formula, symmetry, method, result
RhZrTi2, P4/mmm, DFT (PBEsol), cell volume (4 atoms) 66.73 Å³; volume per atom 16.68 Å³
SnSe, P3m1, vdW-DF-cx, volume of the unit cell (Z = 1) 56.72 Å³